DFT results

## Ga4AsN3 (P-43m)
PBE+D3(BJ) results
remark: doubtful: it includes the strain energy of another functional's geometry
energy of mixing from GaN and GaAs in the F-43m structure: 278.3 meV/atom